With DFT (r2SCAN), we obtain for Zr6As2O in C2/m an interband ε2 (3 eV) of 13 and an interband ε2 (5 eV) of 10.